Simulation summary

compound & space group & case & theory & result \\
\hline
La3VO5(OH)3 & P21/m & (12-1) surface, ending in H (out of VOH) over O, H, O2H, O, VO (out of VOH) and La & r2SCAN+U & occupied surface-state energy relative to the VBM 0.14 eV; direction-averaged surface stress (tensile positive) 1.4 N/m \\
Tutton salt Tl₂Zn(SO₄)₂·6H₂O (100) & - & outermost layer O, subsurface O and TlH & DFT-r2SCAN & occupied surface-state energy relative to the VBM 0.20 eV; offset of the empty surface band minimum below the bulk CBM 0.12 eV; direction-averaged surface stress (tensile positive) 0.1 N/m \\
tetragonal NbO₄V (110) & No. 109 & outermost layer 2 O, subsurface NbV & r2SCAN+U & occupied surface-state energy relative to the VBM 0.17 eV; direction-averaged surface stress (tensile positive) 0.4 N/m \\
tetragonal BiGaO₆Sr₂ (101) & No. 87 & outermost layer a half-occupied layer of Ga, subsurface O & DFT-r2SCAN & occupied surface-state energy relative to the VBM 0.36 eV; direction-averaged surface stress (tensile positive) -1.2 N/m \\